First-principles data

Calculations on cubic spinel CdIn₂O₄ ((111)-plane biaxial strain: +2.4%, cell clamped out of plane) with HSE06 yield a lowest optical phonon frequency at Γ (imaginary shown as negative) of 90.99 1/cm. Calculations on Cd₂ZnTe₃ (space group P3m1, trigonal) ((0001)-plane biaxial strain: +1%, cell clamped out of plane) with HSE06 yield a lowest optical phonon frequency at Γ (imaginary shown as negative) of 30.06 1/cm. With HSE06, we obtain for CsRbGeCl4 (space group I4mm) a lowest optical phonon frequency at Γ (imaginary shown as negative) of -123.9 1/cm. With r²SCAN, we obtain for MgY₂HfO₆ (space group R3̄, rhombohedral) a lowest optical phonon frequency at Γ (imaginary shown as negative) of 119.4 1/cm, a lattice thermal conductivity at 300 K, averaged over x, y and z of 3.677 W m⁻¹ K⁻¹, a lattice thermal conductivity κ⊥ (normal to c) at 300 K of 4.453 W m⁻¹ K⁻¹, a lattice thermal conductivity parallel to c (300 K) of 2.126 W m⁻¹ K⁻¹ and a direction-averaged lattice contribution to the thermal conductivity at 300 K with every element isotopically pure of 3.682 W m⁻¹ K⁻¹.